Within r²SCAN, ZrScSe<sub>2</sub> in Imm2 is found to have a Sc atomic magnetic moment μ(Sc) of 0.18 μ_B and a Zr atomic magnetic moment μ(Zr) of 0.18 μ_B.

NiLaGe<sub>2</sub>Si in I4mm was studied in r²SCAN, where its shortest Ni–Si bond length equals 2.27 Å, its shortest Ni–Ge bond length equals 2.41 Å and its shortest La–Ge bond length equals 3.18 Å.

Within GGA-PBEsol, Ni<sub>2</sub>PtCo<sub>3</sub>Fe<sub>2</sub> in Cmmm is found to have a cell volume per atom of 11.3 Å³ per atom.

Within HSE06+D3(BJ), Pt<sub>2</sub>SnHfS<sub>8</sub> in P2/m is found to have a computed band gap E<sub>g</sub> of 1.57 eV.

GaAsP (P fraction 0.6875)/GaP (substrate: GaP(001)) was studied in HSE06 + spin-orbit coupling, where its electron barrier from GaAs<sub>0.3125</sub>P<sub>0.6875</sub> into GaP equals 0.008 eV, its hole barrier from GaAs<sub>0.3125</sub>P<sub>0.6875</sub> into GaP equals 0.271 eV, its computed E<sub>g</sub>(GaAs<sub>0.3125</sub>P<sub>0.6875</sub>) equals 1.939 eV and its computed E<sub>g</sub>(GaP) equals 2.218 eV.

Within r²SCAN, Al3RhS6 in R-3 is found to have an average atomic basin volume of aluminum from Bader analysis of 4.6 Å³, an average atomic basin volume of rhodium from Bader analysis of 14.2 Å³ and an average atomic basin volume of sulfur from Bader analysis of 24.6 Å³.

Within Boltzmann equation in r2SCAN+rVV10, with Sn's mass set to 72.6, Sc2SnTe4 in C2/m (temperature: 300, mass of: Sn, mass: 72.6) is found to have an average frequency-normalised phonon broadening at 300 K from Boltzmann transport in r2SCAN with a modified mass for one element of 2.85 %, a share of κ<sub>lat</sub> due to interband phonon tunnelling at 300 K (r2SCAN, Boltzmann equation, mass substitution on one element) of 8.27 %, a four-phonon contribution to the total scattering rate of heat-carrying phonons at 300 K with one element's mass modified (BTE, r2SCAN) of 8.2 % and a mean free path above which phonons carry half of the heat at 300 K (Boltzmann transport equation, r²SCAN, altered mass for one element) of 13.4 nm.

Ni<sub>2</sub>NbTeSe in Pnma was studied in r2SCAN+rVV10, where its free-carrier plasma frequency equals 2.64 eV, its RMS Fermi velocity equals 2.90 ×10⁵ m/s, its figure of merit ρ<sub>0λ</sub> equals 21.9 ×10⁻¹⁶ Ω m², its minimum unscreened plasma frequency equals 0.62 eV, its maximum Drude plasma frequency equals 3.29 eV and its product of bulk resistivity and mean free path (ρ<sub>0λ</sub>) along the optimal axis equals 14.7 ×10⁻¹⁶ Ω m².